r²SCAN predicts that tetragonal Y5Ge2Bi [No. 140] has a number of electrons outside the atoms per formula unit of 0.32.
r²SCAN gives Sc6Co7Al16 [Fm-3m] a number of electrons outside the atoms per formula unit of 0.02.
r²SCAN gives monoclinic Y6Cu2C [No. 14] a number of electrons outside the atoms per formula unit of 0.47.
r²SCAN predicts that cubic Mg3Zr3N [No. 227] has a number of electrons outside the atoms per formula unit of 1.05.
r²SCAN predicts that tetragonal Sc5In2Bi [No. 140] has a number of electrons outside the atoms per formula unit of 0.32.
r²SCAN gives tetragonal PrMg12 [No. 139] a number of electrons outside the atoms per formula unit of 8.43.
r²SCAN gives cubic Sr3Pd6In2 [No. 229] a number of electrons outside the atoms per formula unit of 0.14.
r2SCAN+rVV10 gives tetragonal Ba4SbP [No. 123] a number of electrons outside the atoms per formula unit of 0.09.